compound	space group	method	remark	result
Ir₄Ni	C2/m, monoclinic	SOGGA	-	magnetic moment 0.09 μB/formula unit
YAuPb	F4̄3m, cubic	DFT-PBE	-	total magnetic moment 0.00 μB per formula unit
MgNiO2	Pmmm	TASK	-	net magnetic moment 0.00 μB/formula unit
MnNiCoPd	P4mm, tetragonal	DFT (r2SCAN)	another spin order may be lower	total magnetic moment per formula unit 6.86 μB
CaSnI4	Pmm2	optB86b-vdW	-	magnetic moment 0.00 μB per formula unit
Ag₄Tl₃	R3̄m, rhombohedral	DFT (r2SCAN)	-	total magnetic moment per formula unit 0.00 μB
Dy₈CP₆	Fm3̄m, cubic	DFT (r2SCAN)	4f moments left out	net moment 1.1 μB/formula unit
Fe₄CoPtSi₂	P4̄m2, tetragonal	DFT (r2SCAN)	-	total magnetic moment per formula unit 11.01 μB
MnPd₂Al₄	C2/m, monoclinic	r²SCAN+SOC	another spin order may be lower	total spin moment 3.57 μB per formula unit
CaNiSiN	P4/nmm, tetragonal	DFT (r2SCAN)	-	magnetic moment 0.00 μB per formula unit
CaGeO3	R-3c	DFT (r2SCAN)	-	magnetic moment per formula unit 0.00 μB
anatase-type ZrO₂	-	hybrid DFT (HSE06)	-	total spin moment 0.00 μB per formula unit
Sr₃GaO₂	Cmcm, orthorhombic	DFT (r2SCAN)	-	net moment 0.00 μB/formula unit
FeCoNi₄	Pmmm, orthorhombic	DFT (r2SCAN)	-	magnetic moment per formula unit 7.35 μB
Pd₁₃Zn₃	Amm2, orthorhombic	DFT (r2SCAN)	-	magnetic moment 0.00 μB/formula unit
VTaO₄	Pmma, orthorhombic	HSE03	another spin order may be lower	magnetic moment 2.00 μB per formula unit
KV₂O₅	Cc, monoclinic	DFT (r2SCAN)	-	net moment 0.00 μB/formula unit
Th₃P₄	I4̄3d, cubic	r²SCAN+rVV10	-	net moment per formula unit 0.00 μB
Ti₂FeIr₂PtAl₂	P4̄m2, tetragonal	DFT-PBEsol	-	magnetic moment 0.18 μB/formula unit
Y₂ZrH₈	R3̄m, rhombohedral	DFT (r2SCAN)	-	magnetic moment 0.00 μB per formula unit
OsCl₄	P3̄1m, trigonal	DFT (r2SCAN)	-	net moment 0.00 μB/formula unit
Co₃Pt₂Mn	P4/mmm, tetragonal	DFT-PBEsol	another spin order may be lower	net magnetic moment 6.76 μB/formula unit
ZrPdGa₂	Pnma, orthorhombic	DFT (r2SCAN)	-	net moment 0.00 μB/formula unit
MnCdAl₄O₈	F4̄3m, cubic	DFT-PBEsol	another spin order may be lower	magnetic moment 5.00 μB/formula unit